Au1 Pt8 Y3 [R3m] by r²SCAN => unscreened plasma energy of the conduction electrons 3.96 eV, solar absorptance at zero transmittance 41 %, daylight transmittance of a 10 nm film 17 %, width of the energy range where the principal components of Re ε differ in sign 0.00 eV, average imaginary part of the interband relative permittivity (800–2500 nm) 38
C1 Ge2 Nb4 [Pbam] by r²SCAN => unscreened plasma energy of the conduction electrons 3.05 eV, smallest principal Drude plasma energy ħω_p 2.69 eV, lowest plasmon frequency 19.77 eV, solar absorptance at zero transmittance 46 %, daylight transmittance of a 10 nm film 20 %, width of the energy range where the principal components of Re ε differ in sign 0.00 eV
Cu4 Mg2 Sc1 Ti1 [P4/mmm] by r²SCAN => unscreened plasma energy of the conduction electrons 4.61 eV, smallest principal Drude plasma energy ħω_p 4.52 eV, lowest plasmon frequency 13.43 eV, negative of the ratio of the real to the imaginary part of the permittivity at 633 nm 0.20, solar absorptance at zero transmittance 40 %, daylight transmittance of a 10 nm film 36 %
Fe2 Ge1 Ti1 [P4/mmm] by r²SCAN => unscreened plasma energy of the conduction electrons 4.31 eV, smallest principal Drude plasma energy ħω_p 3.93 eV, lowest plasmon frequency 18.35 eV, solar absorptance at zero transmittance 42 %, daylight transmittance of a 10 nm film 24 %, width of the energy range where the principal components of Re ε differ in sign 0.00 eV
Ca3 P4 Pd4 [Immm] by r²SCAN => unscreened plasma energy of the conduction electrons 3.75 eV, smallest principal Drude plasma energy ħω_p 3.36 eV, lowest plasmon frequency 15.98 eV, solar absorptance at zero transmittance 52 %, daylight transmittance of a 10 nm film 49 %, width of the energy range where the principal components of Re ε differ in sign 0.00 eV
Pd2 Sc1 Si3 [C2/m] by r²SCAN => unscreened plasma energy of the conduction electrons 3.88 eV, smallest principal Drude plasma energy ħω_p 2.81 eV, lowest plasmon frequency 17.83 eV, solar absorptance at zero transmittance 45 %, daylight transmittance of a 10 nm film 26 %, width of the energy range where the principal components of Re ε differ in sign 0.00 eV
Au4 Ca1 Sc1 Zn2 [R-3m] by r²SCAN => unscreened plasma energy of the conduction electrons 5.58 eV, smallest principal Drude plasma energy ħω_p 3.82 eV, lowest plasmon frequency 11.63 eV, negative of the ratio of the real to the imaginary part of the permittivity at 633 nm 0.84, solar absorptance at zero transmittance 28 %, daylight transmittance of a 10 nm film 36 %
Mg3 Pd1 Rh1 [Cmcm] by r²SCAN => unscreened plasma energy of the conduction electrons 5.00 eV, smallest principal Drude plasma energy ħω_p 4.84 eV, lowest plasmon frequency 7.70 eV, negative of the ratio of the real to the imaginary part of the permittivity at 633 nm 0.54, solar absorptance at zero transmittance 35 %, daylight transmittance of a 10 nm film 32 %
Ca1 Pt2 Si2 Zn1 [P-3m1] by r²SCAN => unscreened plasma energy of the conduction electrons 6.38 eV, smallest principal Drude plasma energy ħω_p 2.05 eV, lowest plasmon frequency 16.76 eV, negative of the ratio of the real to the imaginary part of the permittivity at 633 nm 0.30, solar absorptance at zero transmittance 38 %
Cu8 Mg1 Y3 [R3m] by r²SCAN => unscreened plasma energy of the conduction electrons 3.75 eV, smallest principal Drude plasma energy ħω_p 3.38 eV, lowest plasmon frequency 12.43 eV, negative of the ratio of the real to the imaginary part of the permittivity at 633 nm 0.52, solar absorptance at zero transmittance 35 %, daylight transmittance of a 10 nm film 33 %
Ba1 Ca2 La1 [R3m] by r²SCAN => unscreened plasma energy of the conduction electrons 1.26 eV, smallest principal Drude plasma energy ħω_p 0.68 eV, lowest plasmon frequency 8.50 eV, negative of the ratio of the real to the imaginary part of the permittivity at 633 nm 0.45, solar absorptance at zero transmittance 42 %, daylight transmittance of a 10 nm film 36 %
Mo2 W1 [Fmmm] by r²SCAN => unscreened plasma energy of the conduction electrons 7.92 eV, smallest principal Drude plasma energy ħω_p 7.59 eV, lowest plasmon frequency 10.91 eV, solar absorptance at zero transmittance 35 %, daylight transmittance of a 10 nm film 15 %, width of the energy range where the principal components of Re ε differ in sign 0.00 eV
Sc4Cu2AuZn [R-3m] by r²SCAN => unscreened plasma energy of the conduction electrons 4.57 eV, smallest principal Drude plasma energy ħω_p 4.37 eV, lowest plasmon frequency 12.80 eV, negative of the ratio of the real to the imaginary part of the permittivity at 633 nm 0.21, solar absorptance at zero transmittance 44 %, daylight transmittance of a 10 nm film 47 %
Ag2 Al1 Sc3 [Cmmm] by r²SCAN => unscreened plasma energy of the conduction electrons 3.93 eV, smallest principal Drude plasma energy ħω_p 3.79 eV, lowest plasmon frequency 12.20 eV, negative of the ratio of the real to the imaginary part of the permittivity at 633 nm 0.17, solar absorptance at zero transmittance 46 %, daylight transmittance of a 10 nm film 35 %
Al2 La3 Pd4 [C2/m] by r²SCAN => unscreened plasma energy of the conduction electrons 3.20 eV, smallest principal Drude plasma energy ħω_p 2.57 eV, lowest plasmon frequency 11.90 eV, negative of the ratio of the real to the imaginary part of the permittivity at 633 nm 0.50, solar absorptance at zero transmittance 40 %, daylight transmittance of a 10 nm film 38 %
Au1 Co1 Sb2 [P-3m1] by r²SCAN => unscreened plasma energy of the conduction electrons 5.35 eV, smallest principal Drude plasma energy ħω_p 4.11 eV, lowest plasmon frequency 15.98 eV, negative of the ratio of the real to the imaginary part of the permittivity at 633 nm 0.11, solar absorptance at zero transmittance 40 %, daylight transmittance of a 10 nm film 24 %
Cu1 In1 Ti2 [P4/mmm] by r²SCAN => unscreened plasma energy of the conduction electrons 3.98 eV, smallest principal Drude plasma energy ħω_p 2.88 eV, lowest plasmon frequency 14.12 eV, solar absorptance at zero transmittance 45 %, daylight transmittance of a 10 nm film 24 %, width of the energy range where the principal components of Re ε differ in sign 0.00 eV
Al2 Ir3 Sr1 [P6/mmm] by r²SCAN => unscreened plasma energy of the conduction electrons 5.45 eV, smallest principal Drude plasma energy ħω_p 3.52 eV, lowest plasmon frequency 16.52 eV, negative of the ratio of the real to the imaginary part of the permittivity at 633 nm 1.2, solar absorptance at zero transmittance 31 %, daylight transmittance of a 10 nm film 37 %
Ba1 O12 W4 [Im-3m] by r2SCAN+U => unscreened plasma energy of the conduction electrons 4.15 eV, lowest plasmon frequency 1.95 eV, width of the transparent region above the plasmon frequency 1.46 eV, solar absorptance at zero transmittance 45 %, daylight transmittance of a 10 nm film 98 %, average imaginary part of the interband relative permittivity (800–2500 nm) 2.2
Cu5 Pd6 Si1 [Cmmm] by r²SCAN => unscreened plasma energy of the conduction electrons 4.53 eV, smallest principal Drude plasma energy ħω_p 4.32 eV, negative of the ratio of the real to the imaginary part of the permittivity at 633 nm 0.53, solar absorptance at zero transmittance 36 %, daylight transmittance of a 10 nm film 28 %, width of the energy range where the principal components of Re ε differ in sign 0.00 eV
Sr3CrV2O9 [P-3m1] by r2SCAN+U => unscreened plasma energy of the conduction electrons 2.09 eV, lowest plasmon frequency 0.98 eV, width of the transparent region above the plasmon frequency 1.17 eV, solar absorptance at zero transmittance 76 %, daylight transmittance of a 10 nm film 60 %, average imaginary part of the interband relative permittivity (800–2500 nm) 1.5
Al1 Ca2 Si1 [P2_1/m] by r²SCAN => unscreened plasma energy of the conduction electrons 2.54 eV, smallest principal Drude plasma energy ħω_p 1.82 eV, lowest plasmon frequency 12.63 eV, solar absorptance at zero transmittance 57 %, daylight transmittance of a 10 nm film 33 %, width of the energy range where the principal components of Re ε differ in sign 0.04 eV
Ba2 Ga1 In4 Mg3 [P-4m2] by r²SCAN => unscreened plasma energy of the conduction electrons 4.24 eV, smallest principal Drude plasma energy ħω_p 2.49 eV, lowest plasmon frequency 10.49 eV, negative of the ratio of the real to the imaginary part of the permittivity at 633 nm 0.13, solar absorptance at zero transmittance 40 %, daylight transmittance of a 10 nm film 23 %
Nb3 S6 Sn1 [P6_322] by r²SCAN => unscreened plasma energy of the conduction electrons 2.26 eV, smallest principal Drude plasma energy ħω_p 0.72 eV, lowest plasmon frequency 0.82 eV, width of the transparent region above the plasmon frequency 0.70 eV, solar absorptance at zero transmittance 65 %, daylight transmittance of a 10 nm film 38 %
Ag5 Ca4 Cu2 [P2/m] by r²SCAN => unscreened plasma energy of the conduction electrons 4.50 eV, smallest principal Drude plasma energy ħω_p 4.15 eV, lowest plasmon frequency 9.62 eV, negative of the ratio of the real to the imaginary part of the permittivity at 633 nm 1.1, solar absorptance at zero transmittance 30 %, daylight transmittance of a 10 nm film 41 %
La2 Pt3 Si5 [Ibam] by r²SCAN => unscreened plasma energy of the conduction electrons 3.00 eV, smallest principal Drude plasma energy ħω_p 2.01 eV, lowest plasmon frequency 16.03 eV, solar absorptance at zero transmittance 47 %, daylight transmittance of a 10 nm film 26 %, width of the energy range where the principal components of Re ε differ in sign 0.00 eV
Au1 Si3 Sr1 Y1 [Fmmm] by r²SCAN => unscreened plasma energy of the conduction electrons 3.19 eV, smallest principal Drude plasma energy ħω_p 2.77 eV, lowest plasmon frequency 14.41 eV, solar absorptance at zero transmittance 53 %, daylight transmittance of a 10 nm film 24 %, width of the energy range where the principal components of Re ε differ in sign 0.00 eV
La2Ni6B [R-3m] by r²SCAN => unscreened plasma energy of the conduction electrons 2.84 eV, smallest principal Drude plasma energy ħω_p 2.77 eV, lowest plasmon frequency 13.46 eV, solar absorptance at zero transmittance 45 %, daylight transmittance of a 10 nm film 19 %, width of the energy range where the principal components of Re ε differ in sign 0.00 eV
Al2 Dy1 Si2 [P-3m1] by r²SCAN => unscreened plasma energy of the conduction electrons 4.76 eV, smallest principal Drude plasma energy ħω_p 1.68 eV, lowest plasmon frequency 15.65 eV, solar absorptance at zero transmittance 48 %, daylight transmittance of a 10 nm film 27 %, width of the energy range where the principal components of Re ε differ in sign 0.61 eV
C1 N3 Zr4 [Pm-3m] by r²SCAN => unscreened plasma energy of the conduction electrons 7.06 eV, lowest plasmon frequency 2.61 eV, width of the transparent region above the plasmon frequency 0.00 eV, negative of the ratio of the real to the imaginary part of the permittivity at 633 nm 3.6, solar absorptance at zero transmittance 25 %, daylight transmittance of a 10 nm film 76 %
Pd3 S1 [I-4] by r²SCAN => unscreened plasma energy of the conduction electrons 1.67 eV, smallest principal Drude plasma energy ħω_p 1.60 eV, lowest plasmon frequency 17.18 eV, negative of the ratio of the real to the imaginary part of the permittivity at 633 nm 0.06, solar absorptance at zero transmittance 43 %, daylight transmittance of a 10 nm film 26 %
Ti3Ni2Ru [P4/mmm] by r²SCAN => unscreened plasma energy of the conduction electrons 3.73 eV, smallest principal Drude plasma energy ħω_p 2.48 eV, lowest plasmon frequency 14.43 eV, solar absorptance at zero transmittance 45 %, daylight transmittance of a 10 nm film 27 %, width of the energy range where the principal components of Re ε differ in sign 0.00 eV